Computed values

Tl2GeCl3I3 (#160)
functional: DFT-LDA
unit cell volume (hexagonal axes, 27 atoms): 800.0 Å³
volume per atom: 29.63 Å³

Pt5Co (#65)
functional: PET-OMat-S (machine-learned potential)
unit cell volume: 179.7 Å³
number of formula units Z: 2